Simulation summary

Formula; Symmetry; Functional; Result
ordered Hg0.5Zn0.5Te; Pmc21, #26; r2SCAN meta-GGA; cell volume (8 atoms) 254.7 Å³
Li5Co2Cr3O10 (lithium cobalt chromium oxide); P-1, #2; DFT (PBE); "cell volume 171.8 Å³; number of atoms in the cell 20"
Rh5Pt intermetallic; P-62m, #189; r²SCAN+SOC; "cell volume 84.26 Å³; number of atoms in the cell 6"
Ti3Co3GeSi2; P-6, #174; MACE-MPA-0 (machine-learned potential); "cell volume 119.1 Å³; number of atoms in the cell 9"
SnSi2O6; C222, #21; rigid-ion Morse (force field); "cell volume 302.5 Å³; number of formula units Z 2"
Rb2Cu2STe; Amm2, #38; SCAN; "cell volume 406.9 Å³; number of formula units Z 2; volume per atom 33.90 Å³"
Cs2Ag2TiS4 (cesium silver titanium sulfide); P42/mcm, #132; HSE06+D3; "cell volume 472.5 Å³; number of atoms in the cell 18"
Sr2CaBr6 (strontium calcium bromide); C2/m, #12; r²SCAN+D3(BJ); cell volume (Z = 2) 610.4 Å³
OsRu3P8 (osmium ruthenium phosphide); C2/m, #12; PET-OMat-S (machine-learned potential); cell volume (24 atoms) 355.0 Å³
Li2MoTe3 (lithium molybdenum telluride); P-1, #2; r2SCAN meta-GGA; "cell volume 1988 Å³; number of formula units Z 12"
SeO2; Pmc21, #26; r²SCAN+D3(BJ); "cell volume (Z = 4) 168.1 Å³; volume per atom 14.01 Å³"
Mg2ZnP2; P3m1; SCAN; "cell volume 90.80 Å³; number of formula units Z 1"
ordered Mg0.75Zn0.25O; Pm-3m, #221; DFT (PBEsol); "cell volume 75.58 Å³; number of atoms in the cell 8"
α-Cs2MoO4; Pnma, #62; r²SCAN+U; "cell volume 651.0 Å³; number of formula units Z 4"
HfMn3Fe3Ge6 (hafnium manganese iron germanide); P2, #3; PET-OMat-S (machine-learned potential); "cell volume (Z = 1) 181.4 Å³; volume per atom 13.95 Å³"
Sc2Ni2Ge3; Cmcm; r2SCAN meta-GGA; cell volume (28 atoms) 439.9 Å³